r2SCAN, harmonic, at constant volume gives trigonal BaSi2B2O8 [P-3] a harmonic heat capacity at 298 K by r2SCAN of 188 J/(mol K).

r2SCAN, harmonic, at constant volume gives tetragonal Li2Cu4AlSi [P4/mmm] a harmonic heat capacity at 298 K by r2SCAN of 174.4 J/(mol K).

r2SCAN+rVV10, harmonic, at constant volume predicts that orthorhombic ZnGeN2 [Pna2_1] (element: Ge) has a harmonic heat capacity at 298 K by r2SCAN of 70.0 J/(mol K).

r2SCAN, harmonic, at constant volume gives rhombohedral W2Te3O15 [R-3c] (element: Te) a harmonic heat capacity at 298 K by r2SCAN of 358 J/(mol K).

r2SCAN+rVV10, harmonic, at constant volume predicts that CsNaTe [P4/nmm] (element: Na) has a harmonic heat capacity at 298 K by r2SCAN of 73.2 J/(mol K).

r2SCAN+rVV10, harmonic, at constant volume gives cubic Rb4(N3)3I [Im-3] a harmonic heat capacity at 298 K by r2SCAN of 267 J/(mol K).

r2SCAN+rVV10, harmonic, at constant volume gives PtGeSe [Pca21] (element: Ge) a harmonic heat capacity at 298 K by r2SCAN of 69.9 J/(mol K).

r2SCAN, harmonic, at constant volume gives CrB-type NbB [Cmcm] a harmonic heat capacity at 298 K by r2SCAN of 36.4 J/(mol K).

r2SCAN+rVV10, harmonic, at constant volume gives LiAuTe [F-43m] (element: Te) a harmonic heat capacity at 298 K by r2SCAN of 71.1 J/(mol K).

r2SCAN+rVV10, harmonic, at constant volume gives tetragonal Fr2PdBr4 [P4/mmm] a harmonic heat capacity at 298 K by r2SCAN of 170.8 J/(mol K).

r2SCAN+rVV10, harmonic, at constant volume predicts that trigonal LiScTeSe [P3m1] has a harmonic heat capacity at 298 K by r2SCAN of 92.8 J/(mol K).

r2SCAN, harmonic, at constant volume gives orthorhombic GaTaO4 [Cmmm] (element: Ta) a harmonic heat capacity at 298 K by r2SCAN of 111.6 J/(mol K).